P63/mmc Sr(0001) on Fm-3m MgO(100) was studied in r2SCAN+rVV10 (remark: this method failed a lab check: work of separation), where its work of separation per unit area equals 0.32 J m-2.

Within r2SCAN+rVV10, LuMg(100) [Pm-3m] grown on Ti5Te4(110) [I4/m] is found to have a work of separation per unit area of 1.67 J m-2, a shortest film–substrate distance of 2.86 Å and a contact potential difference V_CPD of -0.58 eV.

Within r2SCAN+rVV10, Al(111) [Fm-3m] grown on NbSi2(0001) [P6_222] is found to have a work of separation per unit area of 3.20 J m-2, a shortest film–substrate distance of 2.71 Å and a contact potential difference V_CPD of -0.0436 eV.

Within r2SCAN+rVV10, the Sb(0001)–Ti-terminated PbTiO3(100) interface (remark: this method failed a lab check: a work of adhesion's change between two substrates) is found to have an interface separation energy of 0.44 J m-2, an adhesion work (no more than twice the surface energy of the metal) of 0.44 J m-2 and an equilibrium contact angle of 63 °.

Within r2SCAN+rVV10, P6/mmm NbB2(10-11) on R-3c Ga2O3(0001) (remark: this method failed a lab check: work of separation) is found to have a work of separation per unit area of 1.29 J m-2.

Within r2SCAN+rVV10, Cm B4C(010) on F-43m ScPdSb(110) is found to have a work of separation per unit area of 2.81 J m-2, a shortest film–substrate distance of 2.11 Å and a dipole potential step across the interface of 0.31 eV.

Within r2SCAN+rVV10, Ca2Sn(001) [Pnma] grown on Al2O3(11-23) [R-3c], fit 2 is found to have a work of separation per unit area of 1.73 J m-2, a shortest film–substrate distance of 2.33 Å and a dipole potential step across the interface of 0.527 eV.

NiGe(001) [Pnma] grown on NbRh3(100) [Pm-3m] was studied in r2SCAN+rVV10, where its work of separation per unit area equals 3.74 J m-2, its shortest film–substrate distance equals 2.32 Å and its contact potential difference V_CPD equals -0.29 eV.

InGaZnO4(11-20) [R3m] grown on ZnPtF6(01-12) [R-3] was studied in r2SCAN+rVV10, where its work of separation per unit area equals 0.644 J m-2, its shortest film–substrate distance equals 1.89 Å and its dipole potential step across the interface equals -1.68 eV.

Within r2SCAN+rVV10, Zr2N2S(0001) [P6_3/mmc] grown on MoO3(100) [Pnma] is found to have a work of separation per unit area of 0.473 J m-2, a shortest film–substrate distance of 2.21 Å and a dipole potential step across the interface of -1.03 eV.

Within r2SCAN+rVV10, TeO2(101) [P4_12_12] grown on MnF2(101) [P4_2/mnm] is found to have a work of separation per unit area of 0.588 J m-2, a shortest film–substrate distance of 2.16 Å and a dipole potential step across the interface of -0.871 eV.

Within r2SCAN+rVV10, Cr2AlC(0001) [P6_3/mmc] grown on Nb2B3(010) [Cmcm] is found to have a work of separation per unit area of 4.75 J m-2, a shortest film–substrate distance of 2.45 Å and a contact potential difference V_CPD of 0.569 eV.